Computed values

Al$_{2}$VScSb$_{2}$ (space group F222) | LDA | unit cell volume: 440.4 Å³ | number of atoms in the cell: 24